At the r²SCAN level, Pd5PtAl2 (Pbam) shows a theoretical fundamental gap including spin–orbit effects of 0.00 eV.
According to r²SCAN, W2Fe21B6 (Fm-3m) has a theoretical fundamental gap including spin–orbit effects of 0.00 eV.
According to r2SCAN+rVV10, SrBi2Sb (P4/mmm) has a theoretical fundamental gap including spin–orbit effects of 0.00 eV.
At the r²SCAN level, Ni7PdPt4 (P-1) shows a theoretical fundamental gap including spin–orbit effects of 0.00 eV.
At the HSE level, InSnBi (F-43m) shows a theoretical fundamental gap including spin–orbit effects of 0.00 eV.
At the r²SCAN level, BaAu2GaGe (P4/nmm) shows a theoretical fundamental gap including spin–orbit effects of 0.00 eV.
According to r2SCAN+rVV10, Ba3P3I2 (Pnma) has a theoretical fundamental gap including spin–orbit effects of 0.00 eV.
At the HSE level, Y2Ga3Al3(BO3)8 (P1) shows a theoretical fundamental gap including spin–orbit effects of 7.13 eV, a ρ of 4.20 g/cm3 and a signed distance to the hull of all other phases (positive above) of 5 meV/atom.
According to r²SCAN, Hf2TiNiPd3As4 (Pm) has a theoretical fundamental gap including spin–orbit effects of 0.00 eV.
At the HSE level, NaHgI (I4/mmm) shows a theoretical fundamental gap including spin–orbit effects of 0.00 eV.
At the r²SCAN level, CaMg5Au6 (P2/m) shows a theoretical fundamental gap including spin–orbit effects of 0.00 eV.
At the r2SCAN+rVV10 level, ScZrSb2 (I4_1/amd) shows a theoretical fundamental gap including spin–orbit effects of 0.00 eV.
According to r2SCAN+rVV10, BaCaBi3 (Pnna) has a theoretical fundamental gap including spin–orbit effects of 0.00 eV.
At the r2SCAN+rVV10 level, Ba6Sn2OS (Fm-3m) shows a theoretical fundamental gap including spin–orbit effects of 0.00 eV.
At the r2SCAN+rVV10 level, CsBaTa6Cl18 (P-31c) shows a theoretical fundamental gap including spin–orbit effects of 0.00 eV.
At the r²SCAN level, CaAg8Bi3 (P3m1) shows a theoretical fundamental gap including spin–orbit effects of 0.00 eV.